Q: What does r2SCAN meta-GGA give for the (01-15) surface of NaVS2 (space group R3m) (ending in VS2 over Na)?
A: The electron work function is 4.54 eV.

Q: What does HISS give for ScInZr2N4 (scandium indium zirconium nitride) (space group #65)?
A: The cell volume per atom is 11.8 A^3/atom.

Q: What does r2SCAN meta-GGA give for FrRbAt2O6 (space group #6)?
A: The formation energy relative to the convex hull is 10 meV atom⁻¹, the mass density is 7.16 g cm⁻³ and the formation enthalpy with spin-orbit coupling is -0.840 eV/atom.

Task: estimate the r2SCAN+rVV10 result for ZrNbTe3 (space group C2/m).
Answer: real part of the dielectric function at 633 nm 13 and imaginary part of the relative permittivity at 633 nm 15

Task: estimate the r2SCAN+U result for RbPb2Co2F11 (rubidium lead cobalt fluoride) (space group #44).
Answer: formation energy relative to the convex hull 42 meV atom⁻¹ and formation enthalpy with spin-orbit coupling -2.387 eV/atom

Task: estimate the r2SCAN meta-GGA result for SrNi4Sb12 (strontium nickel antimonide) (space group #204).
Answer: electric field gradient asymmetry η at the antimony nucleus 0.57, magnitude of the Sb quadrupole coupling constant 113 MHz and highest nuclear quadrupole resonance frequency of antimony 32.0 MHz

Task: estimate the r2SCAN meta-GGA result for the Fe-Rh-Zn-Al compound Fe2Rh4ZnAl (space group #123).
Answer: number of electrons in occupied 3p states per Al atom 2.3 and DOS-weighted average of E − E_F over occupied Al 3p states -4.01 eV

Q: What does r2SCAN+rVV10 give for Tl5InI6 (thallium indium iodide) (space group #12)?
A: The formation energy from the elements is -0.66 eV/atom.

Q: What does r2SCAN and HSE06 give for Gd3Y13O24 (gadolinium yttrium oxide) (space group #1) (remark: signs depend on the cell's orientation)?
A: The piezoelectric stress coefficient e21 is 0.01 C/m2, the piezoelectric stress coefficient e22 is 0.02 C/m2, the piezoelectric stress coefficient e23 is 0.01 C/m2, the piezoelectric stress coefficient e24 is -0.01 C/m2, the piezoelectric stress coefficient e25 is 0.00 C/m2 and the piezoelectric stress coefficient e26 is 0.00 C/m2.

Task: estimate the HSE06 hybrid DFT result for LiNbO3-type ZnTiO3 (space group #161).
Answer: calculated direct band gap 4.649 eV
In experiments on ZnTiO3 (R-3), the band gap is 3.1 eV.

Q: What does r2SCAN+rVV10 give for cubic CdS(110)/Cu2S(101)?
A: The W_sep is 0.70 J/m2, the minimum atom–atom distance between film and substrate is 2.22 angstrom and the dipole potential step across the interface is 0.12 eV.

Task: estimate the r2SCAN meta-GGA result for Pb2HgSSe2 (space group #44).
Answer: min. optical phonon freq. at Γ (imag. as negative) -46.73 cm⁻¹